Simulation summary

| Crystal | Space group | Functional | Enthalpy of formation [eV atom⁻¹] |
|---|---|---|---|
| CaGaSn2 | P4/mmm | r²SCAN | -0.33 |
| Ga3Al3P5As | P3m1 | r²SCAN | -0.60 |
| Lu2SbBi | R-3m | HSE | -1.09 |
| Ta2PtSe2S4 | C2/m | r²SCAN+rVV10 | -0.92 |